Simulation summary

When MgRh4Sn3 (space group No. 139) is calculated with r²SCAN, the free-carrier plasma energy without interband screening is 4.84 eV, the lowest of the three principal unscreened plasma energies is 4.18 eV, the energy of the lowest plasmon mode is 16.97 eV, the total solar absorptance of an opaque surface is 43 %, the luminous transmittance of a 10 nm thick film is 31 % and the hyperbolic bandwidth is 0.00 eV.